- orthorhombic Ba3Hf2S7 (Cmmm, #65): r2SCAN+rVV10 shifted to the HSE06 gap zero-frequency electronic refractive index 2.62, optical dielectric constant 6.86, n at 589 nm 2.94, Δn(λ → ∞) 0.069, birefringence Δn at 589 nm 0.093, photon energy at which the direct absorption coefficient reaches 1 μm⁻¹ 2.30 eV
- Ba2Ca2SbAsO (I4mm), at 600 K: r2SCAN+rVV10 median phonon group velocity (heat-carrying modes, minimum-κ direction) 2.0 km s⁻¹, median relaxation time τ of the heat carriers in the most thermally resistive direction 16 ps
- LiYOSe (R3m): r2SCAN lowest ω_opt(Γ) (< 0 if imaginary) 121.4 1/cm, average electronic part of the relative permittivity 4.893, long-wavelength refractive index n∞ averaged over polarisation directions 2.212, ne − no -0.153
- orthorhombic CsCeScS5 (Cmcm, #63): r2SCAN+rVV10 shifted to the HSE06 gap zero-frequency electronic refractive index 2.48, optical dielectric constant 6.14, n at 589 nm 2.94, Δn(λ → ∞) 0.147, birefringence Δn at 589 nm 0.311, photon energy at which the direct absorption coefficient reaches 1 μm⁻¹ 1.89 eV
- tetragonal AgAu4Zn5 (P4/mmm, #123): r2SCAN avg. Bader charge (Ag) -0.24 e, avg. Bader charge (Au) -0.64 e, avg. Bader charge (Zn) 0.56 e
- trigonal BaMnCr2O8 (P-3m1, #164): r2SCAN+U volume 15.9 Å³ per atom
- Zr3WN6 (Cmc21): r2SCAN magnetic moment per atom 0.00 μ_B/atom
- tetragonal CaGa2SnAs4(100) surface (I-42m, #121): r2SCAN+rVV10 E_surf 0.69 J m⁻²
- monoclinic In3Ga2As5 (C2, #5): PBEsol θD from the mean sound velocity 267.4 K
- amorphous In–Ga–Zn–O (14.3 at.% In, 14.3 at.% Ga, 14.3 at.% Zn and 57.1 at.% O), ruthenium substitutional on indium (Ru_In): HSE06 (remark: this method failed its lab check; a learned potential made the glass; often metastable) SD of the (0/-1) level above EV over sites 0.42 eV
- orthorhombic LiSc2TaN4 (Fmm2, #42): r2SCAN Bader volume averaged over Li sites 3.0 Å³, Bader volume averaged over Sc sites 8.5 Å³, Bader volume averaged over Ta sites 10.1 Å³, Bader volume averaged over N sites 14.1 Å³
- K2USnSe4 (P2/m), 119Sn Mössbauer spectrum: r2SCAN+rVV10 chemical isomer shift of tin relative to SnO2 or CaSnO3 3.84 mm/s, nuclear quadrupole splitting of Sn -0.13 mm/s, zz component of the Sn electric-field-gradient tensor in its principal axis system 1.50 ×10²¹ V/m², asymmetry parameter of the electric field gradient at Sn 0.59
- tetragonal Hf2MoCo6Al3 (P4/mmm, #123): PBEsol volume 13.0 Å³ per atom
- Na2Bi2US6 (C2/m): r2SCAN+rVV10 volume 25.4 Å³ per atom
- tetragonal LaCo4Si4 (I4/m, #87): r2SCAN zz component of the La electric-field-gradient tensor in its principal axis system 10.6 ×10²¹ V/m², asymmetry parameter of the electric field gradient at La 0.13, modulus of the lanthanum nuclear quadrupole coupling e²Qq/h 53.0 MHz, highest ν_NQR(La) 11.3 MHz, zz component of the Co electric-field-gradient tensor in its principal axis system -5.17 ×10²¹ V/m², asymmetry parameter of the electric field gradient at Co 0.73
- Sc4Ru2GaSn (R-3m): PBEsol density of electronic states g(E) within roughly 0.4 eV on either side of the Fermi level 0.512 states/eV per atom
- monoclinic Ba4PtAg2 (C2/m, #12): r2SCAN calculated energy gap including spin-orbit interaction 0.00 eV
- tetragonal Au4Al3 (I4/mmm, #139), shear strain of +1.8% between the [110] and [001] directions: HISS calculated VBM–CBM gap 0.00 eV
- trigonal LiSrZnF6 (P312, #149): HISS calculated VBM–CBM gap 0.00 eV
- monoclinic BiIn3S6 (P2_1/m, #11): HISS+SOC calculated minimum vertical band gap 2.376 eV
- Zr5Sn3P (P63/mcm), (10-11) surface, ending in ZrSn over ZrSn and Zr: r2SCAN vacuum work function 3.80 eV
- tetragonal Mo3Co4Ni5 (P4/mmm, #123), cell parameters taken from Fe3Co4Ni5: PBEsol density of electronic states g(E) within roughly 0.4 eV on either side of the Fermi level 1.202 states/eV per atom
- tetragonal zirconia (001) on Cs2Se3 (010): r2SCAN+rVV10 work of separation W_sep 0.463 J m⁻², minimum interfacial distance 3.00 Å, dipole potential step across the interface 2.61 eV
- zinc-blende GaP (F-43m), Mg on Ga's site next to Te on P's site: HSE06 total magnetic moment in charge state 0 0 Bohr magnetons
- triclinic Dy(IO3)3·2H2O (P-1, #2): r2SCAN+rVV10 elastic constant C45 -3.5 GPa, elastic constant C46 -3.5 GPa, elastic constant C56 1.1 GPa
- orthorhombic dipotassium ferrate (Pnma, #62): r2SCANh calculated smallest valence-to-conduction band separation at the same k-point 3.05 eV, calculated density 2.91 g cm⁻³, ΔE vs. competing phases 8 meV/atom; vs expt.: density = 2.829 g/cm³
- monoclinic lanthanum zirconium oxide (C2/m, #12), niobium substitutional on zirconium (Nb_Zr): r2SCAN with HSE06 band edges zero-phonon line for hole capture in charge state 0 4.54 eV, Franck–Condon shift for hole capture at charge 0 1.17 eV, average phonon energy ⟨ħω⟩ for hole trapping at a defect of charge 0 77 meV, S (Huang–Rhys, lower bound) for h⁺ capture at q = 0 15.1, PL band maximum ħω_max for radiative capture of a VBM hole in charge state 0 3.37 eV
- monoclinic BiSbSTe2 (Cm, #8): HSE06+D3(BJ) calculated VBM–CBM gap 0.79 eV
- hexagonal carborundum (P6_3mc, #186), phosphorus substitutional on silicon (P_Si), 2b site (1/3, 2/3, 0.44), under the growth conditions most favorable for the defect: r2SCAN with HSE06 band edges (remark: further charges may be stable) E_f(q = +1, EF = E_VBM) -1.37 eV, E_f(q = 0, EF = E_VBM) 1.44 eV
- wurtzite-stannite CZGeS, electron transport: r2SCAN + SOC (remark: The undoped crystal's own electrons and holes change the coefficient by 10 μV/K or more up to 10¹⁸ per cm³ at 900 K, and the second set's often at heavier doping and lower temperature too. Those values hang on the gap, and on giving electrons and holes the same relaxation time. r2SCAN usually makes a gap too narrow. HSE06 gives these bands a gap of 1.77 eV) maximum S²σ/τ at 300 K 7.6 ×10¹⁰ W/(m K² s), maximum S²σ/τ at 600 K 21 ×10¹⁰ W/(m K² s), maximum S²σ/τ at 900 K 33 ×10¹⁰ W/(m K² s)
- orthorhombic LaIrO3 (Pnma, #62), T/K = 300: r2SCAN intragranular κ_lat along the a axis (grain size 100 nm) 5.3 W m⁻¹ K⁻¹, κL along b in a single 100 nm grain 4.4 W m⁻¹ K⁻¹, single-grain lattice thermal conductivity κl (c axis, 100 nm grain) 4.3 W m⁻¹ K⁻¹
- monoclinic MgPbBr4 (P2/m, #10), two-dimensional (2D) nanosheet, 1L: rVV10 effective mass of electrons 0.37 m₀